Computed values

the study of doping limits (r²SCAN, against HSE06's band edges) run on bixbyite In2O3 (space group Ia-3) finished: n-type doping limit below the CBM = -2.18 eV, p-type pinning energy relative to the VBM = 0.94 eV, lower of the two doping limits, each measured into the gap from its band edge = -2.18 eV
the study of doping limits (r²SCAN, against HSE06's band edges) run on MgInGaTe4 (space group #82) finished: n-type doping limit below the CBM = 0.64 eV, p-type pinning energy relative to the VBM = 0.75 eV, lower of the two doping limits, each measured into the gap from its band edge = 0.64 eV
the study of doping limits (r²SCAN+rVV10, against HSE06's band edges) run on HgZn2Te3 (space group Cc) finished: n-type doping limit below the CBM = 0.313 eV, p-type pinning energy relative to the VBM = -0.45 eV
the study of doping limits (r²SCAN, against HSE06's band edges) run on CsSmSiS4 (space group #19) finished: n-type doping limit below the CBM = 0.48 eV
the study of doping limits (r²SCAN+rVV10, against HSE06's band edges) run on Y2CS (space group #166) finished: n-type doping limit below the CBM = -1.37 eV, p-type pinning energy relative to the VBM = 0.50 eV, larger of the n-type and p-type doping limits = 0.50 eV